{"formula": "tetragonal GeS2", "sg": "P4_2/nmc, tetragonal", "xc": "r2SCAN+rVV10", "cell volume V [Å³]": 133.4, "number of formula units Z": 2}
{"formula": "trigonal Na6S5O", "sg": "P3, trigonal", "xc": "MACE-MPA-0 (machine-learned potential)", "cell volume V (12 atoms) [Å³]": 271.8, "volume per atom [Å³]": 22.65}